First-principles data

crystal	symmetry	case	functional	remark	result
(010)-oriented Sc6SiS5 surface	C2/m	11.0 Å thick	hybrid DFT (HSE06)	-	WF 2.86 eV
Ba4NdMn3O12	R-3m	-	r2SCAN+U	-	formation energy from the elements -2.65 eV atom⁻¹
Au4CuSn	Cmmm	-	DFT (r2SCAN)	doubtful	electron-phonon resistivity at 300 K 13.6 micro-ohm cm
Sr2LaYSe4	P2/m	-	r2SCAN+rVV10	-	worst-axis ρ0λ 27.5 ×10⁻¹⁶ Ω m²